Computed values

Au3LaSr2 (Cmmm, No. 65) / r²SCAN / unscreened Drude ħω_p: 4.05 eV / smallest principal value of unscreened ħω_p: 3.45 eV / lowest plasmon energy ħω_pl: 2.57 eV / width of the transparency window above the plasmon: 0.00 eV / −ε′/ε″ (633 nm): 0.97 / solar absorptance of an opaque sample: 37 %
AlRhMg2 (P4mm, No. 99) / r²SCAN / unscreened Drude ħω_p: 4.79 eV / smallest principal value of unscreened ħω_p: 4.53 eV / lowest plasmon energy ħω_pl: 13.33 eV / −ε′/ε″ (633 nm): 0.16 / solar absorptance of an opaque sample: 36 % / light transmittance τv of a 10 nm layer: 22 %